Computed values

Formula, Space group, Functional, net magnetic moment μ [μB per atom]
K2ZrB2O6, No. 166, r2SCAN, 0.0
Zn2ScY6, No. 12, r2SCAN, 0.1
AuYLa2, No. 99, r2SCAN, 0.0
C18H8Mn2O6, No. 14, r2SCAN+rVV10, 0.0
V3MgSi2O8, No. 166, r2SCAN+U, 0.0
Ti3RhCo2, P4/mmm, HSE06, 0.4
ZnCuAg2Cl6, No. 1, r2SCAN, 0.1
CoC4N6 (cobalt(II) dicyanamide), No. 136, HSEsol, 0.3
ScAgTe2, No. 166, r2SCAN+rVV10, 0.0
Pt2Rh3Co2, No. 65, r2SCAN, 0.0
CuYb2BaO5, No. 62, r2SCAN+U, 0.0
SnZnCu2TeSe3, No. 8, HSEsol, 0.0